First-principles data

At the r2SCAN meta-GGA level, tetragonal AlNi<sub>14</sub>Ge in P4/mmm, tetragonal shows an average volume per atom of 10.8 Å3/atom.
According to r²SCAN+rVV10, PuSnCl5 in P21/m has an energy per unit area required to peel a layer from the bulk of 13.5 meV/Å^2, an exfoliation energy per atom of 60 meV atom⁻¹ and a single-layer ionisation potential of 6.27 eV.
According to r²SCAN+rVV10, aluminum scandium oxynitride glass (Al<sub>0.85</sub>Sc<sub>0.15</sub>O<sub>1.225</sub>N<sub>0.183</sub>) (remark: a learned potential made the glass) has a high-frequency dielectric constant ε<sub>∞</sub> of 3.24 and a static permittivity ε<sub>s</sub> of 10.5.
At the PET-OMat-S (machine-learned potential) level, rhombohedral ZnSc<sub>2</sub>O<sub>4</sub> in R3m, rhombohedral shows an average volume per atom of 12.6 Å3/atom.
According to r2SCAN meta-GGA, trigonal RhLiCs<sub>2</sub>H<sub>6</sub> in P-3m1, trigonal has an average volume per atom of 16.7 Å3/atom.
At the r2SCAN meta-GGA level, triclinic K<sub>2</sub>NaO<sub>8</sub> in P-1, triclinic shows an energy above the convex hull of 0.0 meV atom⁻¹, an energy of cohesion of 3.07 eV per atom and a density of 2.24 g/cm³.
According to r²SCAN+rVV10 with HSE06 band edges, I4<sub>1</sub>22 CdAs<sub>2</sub>(100)/P-6m2 InSe(0001) has a barrier height for holes going from CdAs<sub>2</sub> to InSe of 1.14 eV and a barrier height for electrons going from InSe to CdAs<sub>2</sub> of 0.95 eV.
According to r2SCAN meta-GGA, trigonal PdLaSbO<sub>6</sub> in P312, trigonal has a per-axis rms displacement of La atoms from equilibrium at 298 K of 0.077 angstrom, a per-axis rms displacement of Pd atoms from equilibrium at 298 K of 0.061 angstrom, a per-axis rms displacement of Sb atoms from equilibrium at 298 K of 0.063 angstrom and a per-axis rms displacement of O atoms from equilibrium at 298 K of 0.087 angstrom.